formula & symmetry & theory & result \\
\hline
tetragonal Ni$_2$CuGa$_2$ & #127 & DFT-r2SCAN & energy above hull 96 meV/atom; cohesive energy 4.00 eV/atom; states at Fermi level 0.41 per eV per atom; unenhanced Sommerfeld coefficient 4.90 mJ/(mol K²); density 8.58 g/cm³ \\
Ti2C & P-3m1 & PBEsol+DMFT & electronic heat capacity coefficient γ 4.917 mJ/(mol K²) \\